First-principles data

crystal  symmetry  system  theory  result
D019 WCo3  P63/mmc  -1.5% biaxial strain in the (10-10) plane  PBEsol+DMFT  Sommerfeld constant 17.900 mJ/(mol K²)
mercury gallium bromide HgGaBr  P3m1, trigonal  -  r2SCAN+rVV10  distance to the convex hull 139 meV per atom; cohesive energy of the solid 2.03 eV atom⁻¹; DOS at the Fermi level 0.011 per eV per atom; unrenormalized Sommerfeld coefficient γ$_{0}$ 0.09 mJ/(mol K²); density ρ 6.85 g/cm³; ΔE$_{f}$ with SOC -0.264 eV atom⁻¹
intermetallic TiTcPtGa  F$\bar{4}$3m, cubic  -  r²SCAN  distance to the convex hull 0.0 meV per atom; cohesive energy of the solid 5.62 eV atom⁻¹; DOS at the Fermi level 0.03 per eV per atom; unrenormalized Sommerfeld coefficient γ$_{0}$ 0.28 mJ/(mol K²); density ρ 11.77 g/cm³; ΔE$_{f}$ with SOC -0.748 eV atom⁻¹
InBeAsTe  R3m, rhombohedral  -  r2SCAN+rVV10, harmonic  upper bound over lower bound of the lowest forbidden phonon frequency range (DFT-r2SCAN, 1 if there is none) 1.05; ZPVE (r²SCAN) 38.2 meV per atom; lattice vibrational entropy (r2SCAN, T = 298 K) 131.6 J/(mol K)
cobalt silicide Co$_{3}$Si  Pm$\bar{3}$m, cubic  -  PBEsol+DMFT  Sommerfeld constant 31.688 mJ/(mol K²)
titanium tantalum carbide Ti$_{3}$Ta$_{2}$C$_{4}$  P$\bar{3}$m1, trigonal  -  r2SCAN, harmonic  upper bound over lower bound of the lowest forbidden phonon frequency range (DFT-r2SCAN, 1 if there is none) 1.16; ZPVE (r²SCAN) 75.3 meV per atom; lattice vibrational entropy (r2SCAN, T = 298 K) 145.8 J/(mol K)
intermetallic SrAuAl  P4/nmm, tetragonal  -  r²SCAN  distance to the convex hull 18 meV per atom; cohesive energy of the solid 3.60 eV atom⁻¹; DOS at the Fermi level 0.52 per eV per atom; unrenormalized Sommerfeld coefficient γ$_{0}$ 3.69 mJ/(mol K²); density ρ 6.99 g/cm³; ΔE$_{f}$ with SOC -0.692 eV atom⁻¹
calcium platinum zinc germanide CaPtZnGe$_{2}$  I$\bar{4}$m2, tetragonal  -  r²SCAN  distance to the convex hull 39 meV per atom; cohesive energy of the solid 4.01 eV atom⁻¹; DOS at the Fermi level 0.31 per eV per atom; unrenormalized Sommerfeld coefficient γ$_{0}$ 3.60 mJ/(mol K²); density ρ 7.97 g/cm³; ΔE$_{f}$ with SOC -0.603 eV atom⁻¹